Task: estimate the r2SCAN result for CdCu2SSeSiTe2 in P1.
Answer: volume of the unit cell 193.1 Å³ and number of atoms in the cell 8

Q: What does PBEsol give for ScZr3N4 (scandium zirconium nitride) in Pm-3m?
A: The volume of the unit cell (Z = 1) is 92.96 Å³.

Q: What does PBE give for Hg2INaS in P4/mmm?
A: The volume of the unit cell (5 atoms) is 158.9 Å³.

Q: What does PBE give for HfMoTiN3 (hafnium molybdenum titanium nitride) in Imm2?
A: The volume of the unit cell is 126.7 Å³, the number of atoms in the cell is 12 and the volume per atom is 10.55 Å³.

Q: What does PBEsol give for SrW2S6 (strontium tungsten sulfide) in C2/m?
A: The volume of the unit cell is 415.5 Å³ and the number of atoms in the cell is 18.

Q: What does LDA give for NbAu2Co in P4/mmm (remark: doubtful)?
A: The volume of the unit cell is 60.66 Å³ and the number of formula units Z is 1.

Task: estimate the r2SCAN+rVV10 result for CdCl2FH3O in P-3m1.
Answer: volume of the unit cell (16 atoms) 222.9 Å³

Q: What does r2SCAN give for intermetallic Mg2Ag8Zn in Imm2?
A: The volume of the unit cell (Z = 2) is 389.0 Å³.

Q: What does PET-OMAD-S (machine-learned potential) give for As3Bi4Ga7 in R3m?
A: The volume of the unit cell (hexagonal axes, Z = 3) is 1161 Å³ and the volume per atom is 27.64 Å³.

Q: What does HSE06 give for intermetallic Sc2HfIn in P4/mmm?
A: The volume of the unit cell is 91.77 Å³ and the number of formula units Z is 1.

Task: estimate the r2SCAN result for Zn3InGaN4 (zinc indium gallium nitride) in P6_3cm.
Answer: volume of the unit cell 671.8 Å³ and number of atoms in the cell 54

Task: estimate the r2SCAN+U result for Sr2TiMoO6 in I4/m.
Answer: volume of the unit cell 248.2 Å³ and number of atoms in the cell 20

Q: What does r2SCAN give for Al3AsCa12Ga8N36Si12 in P1?
A: The volume of the unit cell is 864.0 Å³ and the number of atoms in the cell is 72.

Q: What does r2SCAN+rVV10 give for TlTc2O8 (thallium technetium oxide) in P-1?
A: The volume of the unit cell is 359.0 Å³ and the number of formula units Z is 2.

Q: What does HISS give for MgHfO3 in R3c?
A: The volume of the unit cell (hexagonal axes, Z = 6) is 338.4 Å³ and the volume per atom is 11.28 Å³.

Task: estimate the MACE-MPA-0 (machine-learned potential) result for Li2IrReO6 (lithium iridium rhenium oxide) in R-3.
Answer: volume of the unit cell (hexagonal axes) 309.1 Å³ and number of formula units Z 3

Task: estimate the r2SCAN result for BaAu2Zn2 in P4/nmm.
Answer: volume of the unit cell (Z = 2) 226.8 Å³

Task: estimate the HISS result for Nb2CoSi2 (niobium cobalt silicide) in Immm.
Answer: volume of the unit cell (10 atoms) 136.7 Å³

Q: What does r2SCAN+U give for ordered MnBr0.5Cl1.5 in P2_1?
A: The volume of the unit cell (12 atoms) is 286.3 Å³.

Task: estimate the HSE06 result for As2Ba2ILa in P-3m1.
Answer: volume of the unit cell (Z = 1) 223.1 Å³

Q: What does r2SCAN give for RbNd2CuS4 in Cmcm?
A: The volume of the unit cell (Z = 4) is 809.9 Å³ and the volume per atom is 25.31 Å³.

Task: estimate the HSE06+D3 result for CaB3O3(OH)5·4H2O in P21/c.
Answer: volume of the unit cell 952.4 Å³ and number of formula units Z 4

Q: What does r2SCAN give for B2Fe4MnP in I4/mcm?
A: The volume of the unit cell is 311.4 Å³ and the number of atoms in the cell is 32.

Task: estimate the PET-MAD-S 1.6 (machine-learned potential) result for Ti2TaHfSi4 in Pmmm.
Answer: volume of the unit cell 124.0 Å³ and number of formula units Z 1